V2Pt9In (space group P4/mmm)
functional: r2SCAN + SOC
MAE per unit volume: 2.49 MJ/m³
magnetocrystalline anisotropy energy: 1.4 meV per magnetic atom

CrFeRu2 (space group Amm2)
functional: r2SCAN + SOC
MAE per unit volume: 1.51 MJ/m³
magnetocrystalline anisotropy energy: 0.24 meV per magnetic atom

V14FeRu (space group P4/mmm)
functional: r2SCAN + SOC
MAE per unit volume: -0.053 MJ/m³
magnetocrystalline anisotropy energy: -0.023 meV per magnetic atom

WCo2Rh (space group Cmcm)
functional: r2SCAN + SOC
MAE per unit volume: 2.11 MJ/m³
magnetocrystalline anisotropy energy: 0.33 meV per magnetic atom

Ti2Fe2Ir2InGa (space group P-4m2, No. 115)
functional: r2SCAN + SOC
MAE per unit volume: -3.05 MJ/m³
magnetocrystalline anisotropy energy: -1.1 meV per magnetic atom

Pt2NiGe (space group P4/mmm, No. 123)
functional: r2SCAN + SOC
MAE per unit volume: 5.17 MJ/m³
magnetocrystalline anisotropy energy: 1.8 meV per magnetic atom